Simulation summary

| Crystal | Theory | Mean electron mass [m_e] |
|---|---|---|
| akimotoite (MgSiO3) | r2SCAN meta-GGA | 0.39 |